C2H4N8O2Zn (space group C2/c, No. 15) was studied in r2SCAN+rVV10, where its average vibrational frequency of the zinc atoms equals 157 cm-1, its average vibrational frequency of the carbon atoms equals 965 cm-1, its average vibrational frequency of the oxygen atoms equals 399 cm-1, its average vibrational frequency of the nitrogen atoms equals 729 cm-1 and its average vibrational frequency of the hydrogen atoms equals 1674 cm-1.

Within DFT (r2SCAN), AlB2 (space group P6/mmm, No. 191) is found to have an average vibrational frequency of the aluminum atoms of 263 cm-1 and an average vibrational frequency of the boron atoms of 631 cm-1.

Within r2SCAN+U, FeV(PO4)2F2 (space group P-1, No. 2) is found to have an average vibrational frequency of the iron atoms of 243 cm-1, an average vibrational frequency of the vanadium atoms of 360 cm-1, an average vibrational frequency of the phosphorus atoms of 616 cm-1, an average vibrational frequency of the oxygen atoms of 511 cm-1 and an average vibrational frequency of the fluorine atoms of 316 cm-1.

Dy3CoGaSe7 (space group P63) was studied in DFT (r2SCAN), where its average vibrational frequency of the dysprosium atoms equals 92 cm-1, its average vibrational frequency of the cobalt atoms equals 129 cm-1, its average vibrational frequency of the gallium atoms equals 186 cm-1 and its average vibrational frequency of the selenium atoms equals 144 cm-1.

Sr2Ti4O9F2 (space group C2/m, No. 12) was studied in DFT (r2SCAN), where its average vibrational frequency of the strontium atoms equals 118 cm-1, its average vibrational frequency of the titanium atoms equals 324 cm-1, its average vibrational frequency of the oxygen atoms equals 426 cm-1 and its average vibrational frequency of the fluorine atoms equals 260 cm-1.

Sn2Se3S (space group Pm) was studied in r2SCAN+rVV10, where its average vibrational frequency of the tin atoms equals 132 cm-1, its average vibrational frequency of the selenium atoms equals 145 cm-1 and its average vibrational frequency of the sulfur atoms equals 231 cm-1.